Calculated properties

Ni5Ir [Amm2, #38]; DFT-r2SCAN; total magnetic moment per atom: 0.75 μ_B/atom
AgGaP2Se6 [P-31c, #163]; r2SCAN+rVV10; ΔHf: -0.27 eV/atom
CsCl-type MgRh, neutral V(Rh), Rh-rich growth conditions; DFT-r2SCAN; defect formation energy: 1.25 eV
LaRhGe2 [Immm, #71]; DFT-r2SCAN; average Bader charge of La: 1.52 e; average Bader charge of Rh: -0.88 e; average Bader charge of Ge: -0.32 e
cubic strontium fluoride; LAK; E (polycrystalline average): 99.9 GPa; aggregate Poisson's ratio: 0.289; C11: 132 GPa; C12: 52.2 GPa; C13: 52.2 GPa [expt.: Young's modulus 89.1 GPa (300 K, Hill average of single-crystal elastic constants), Poisson's ratio 0.29, C11 124 GPa (cubic, single crystal, 298 K), C12 43.05 GPa (fluorite, single crystal, 300 K, ultrasonic)]
SmSF [P4/nmm, #129], holes; r2SCAN + SOC; thermoelectric power (TEP) at 600 K with doping of 1e+18 per cubic centimetre: 626 μV/K; thermoelectric power (TEP) at 600 K with doping of 1e+19 per cubic centimetre: 430 μV/K; thermoelectric power (TEP) at 600 K with doping of 1e+20 per cubic centimetre: 245 μV/K; thermoelectric power (TEP) at 600 K with doping of 1e+21 per cubic centimetre: 117 μV/K
delta′-strontium metasilicate [P21/c, #14], V(Si), Wyckoff position 4e (0.16, 0.09, 0.41), at the chemical potential limit most favorable to the defect; r2SCAN with HSE06 band edges; formation energy at the VBM for charge state -4: 18.11 eV
HfAu4Zn [C2/m, #12]; DFT-r2SCAN; elastic stiffness C46: -4.4 GPa
Nb4CoP [P4/mcc, #124]; DFT-r2SCAN; elastic stiffness C11: 347 GPa; elastic stiffness C12: 128 GPa; elastic stiffness C13: 134 GPa; elastic stiffness C33: 356 GPa; elastic stiffness C44: 107 GPa; elastic stiffness C66: 114 GPa
KTlO [C2/m, #12]; HSE06 + SOC; thermoelectric power of the undoped crystal at 900 K with density-of-states scattering: -999 μV/K
FeNi3(110) on Lu2O3(110); r2SCAN+rVV10; closest atomic contact across the interface: 1.87 Å; interface dipole: 2.05 eV
YPt9Al2 [P4/mmm, #123]; DFT-r2SCAN; real dielectric function ε1(633 nm): 15; imaginary relative permittivity (2nk) at 633 nm: 30
GdScCu4 [Pmma, #51], m/n superlattice, m = 1, n = 1; DFT-HSE06; calculated band gap Eg: 0.00 eV
Y3Mg3PtSi2 [P-62m]; DFT-r2SCAN; bulk modulus: 81 GPa
film of AlP(110) on BaZrO3(100); r2SCAN+rVV10 with HSE06 band edges; ΔEv (AlP relative to BaZrO3): 1.64 eV; ΔEc (AlP relative to BaZrO3): -0.778 eV
MgBePN3 [Cc, #9]; DFT-r2SCAN; ρ_calc: 3.21 g/cc; ΔE vs. competing phases: 16 meV/atom; atomization energy per atom: 5.01 eV/atom
anti-K2NiF4-type Sr4P2O(001) surface, Sr-terminated, with P beneath, from the bulk band edges; DFT-HSE06; conduction band minimum below the vacuum level: 1.74 eV
Cd2Zn2S3Se [R3m, #160]; B1WC; calculated band gap Eg: 2.10 eV
MnPdCu6 [P-6m2, #187]; DFT-r2SCAN; ε2^inter(0.5 eV): 91; ε2^inter(0.75 eV): 58; ε2^inter(1 eV): 28; ε2^inter(1.25 eV): 17; ε2^inter(1.5 eV): 16; ε2^inter(2 eV): 19
MnGeBr4 [C2/m, #12]; rVV10; atomic volume: 28.5 Å³/atom
Hf3ZrS8 [R-3m], +3.6% uniaxial strain along [1-100]; HSE06+D3; average electron effective mass: 0.50 m_e
AlV2O4 [I41/amd, #141]; r2SCAN+U; aluminum electric field gradient (EFG) asymmetry parameter: 0.00; electric field gradient Vzz at V: -4.39 ×10²¹ V/m²; vanadium electric field gradient (EFG) asymmetry parameter: 0.61
Ti3V3C [Fd-3m, #227]; DFT-r2SCAN; logarithmic derivative of the magnetic moment with respect to volume: 8.88; bulk modulus (K): 156 GPa
La5Ir4Sn10 [P4/mbm]; DFT-r2SCAN; atomic volume: 25.0 Å³/atom
SrNiHf2N4 [Cmcm]; DFT-r2SCAN; atomic volume: 12.7 Å³/atom
glassy Hf33.33O66.67, Ba(Hf), avg. over sites; DFT-HSE06 (remark: this method missed its lab check; a learned potential made the glass); Et − EV, vertical transition -1 → -2: 3.06 eV; vertical trap depth below the conduction band edge for q = -1 → -2: 2.57 eV; Et − EV, vertical transition -2 → -1: 0.27 eV; vertical trap depth below the conduction band edge for q = -2 → -1: 5.38 eV
Hf3Ru3SiP2 [P-62m, #189]; DFT-r2SCAN; 450 nm reflectance: 50 %; 550 nm reflectance: 54 %; 633 nm reflectance: 50 %; 650 nm reflectance: 50 %
Y2Se2S [Immm, #71]; DFT-HSE06; calculated band gap Eg: 1.85 eV
BaP2B2O7 [R-3m, #166]; PET-OMAD-S (machine-learned potential); G_VRH: 67.83 GPa; aggregate Young's modulus Y (VRH): 168.0 GPa; Poisson's ratio νH in the Hill approximation: 0.238; longitudinal sound velocity vl (polycrystalline): 7.193 km/s; shear sound speed (polycrystalline): 4.215 km/s; θD from elastic constants: 606.6 K
barium uranate [Pbcm, #57]; r2SCAN shifted to the HSE06 gap + SOC; RI at 589 nm (along a): 2.05; n (E ∥ b, λ = 589 nm): 2.01; refractive index along the c axis at 589 nm: 2.02
ZrSn3S6Te2 [P3m1, #156]; rVV10; bulk modulus: 35 GPa
RbGeBr3 [Pna21]; r2SCAN+rVV10 shifted to the HSE06 gap; long-wavelength refractive index: 2.07; optical dielectric constant: 4.27; index of refraction at 589 nm: 2.22; birefringence Δn at long wavelengths: 0.042; Δn(589 nm): 0.074; lowest photon energy with direct absorption coefficient α_dir ≥ 1 μm⁻¹: 2.57 eV